crystal  space group  theory  unit cell volume [Å³]  number of formula units Z
In4P2AsSb  #156  DFT-LDA  221.4  1